Fe3Al2Si4(001) on a LuVO4(100) substrate by r2SCAN+rVV10 -> shortest distance across 1.77 Å, interface dipole -0.79 eV
WP2(010) on a B6As(10-11) substrate by r2SCAN+rVV10 -> shortest distance across 1.88 Å, interface dipole -0.34 eV
Cmcm ScSi(111) on P42/nmc HfO2(100) by r2SCAN+rVV10 -> shortest distance across 2.00 Å, interface dipole 0.91 eV
Al(100) on an AgAlSe2(110) substrate by r2SCAN+rVV10 -> shortest distance across 2.48 Å, interface dipole -0.475 eV
Ti3AlC2(0001) on a BaAl2O4(0001) substrate by r2SCAN+rVV10 -> shortest distance across 2.30 Å, interface dipole 2.50 eV
LaNi2(110) on a Mg3Nb6O11(11-20) substrate by r2SCAN+rVV10 -> shortest distance across 1.97 Å, interface dipole -0.468 eV
P3221 SiO2(01-11) on P-3m1 SnSe2(0001) by r2SCAN+rVV10 -> shortest distance across 2.03 Å
CuAl(001) on a CaZrO3(001) substrate, fit 2 by r2SCAN+rVV10 -> shortest distance across 1.79 Å, interface dipole 1.17 eV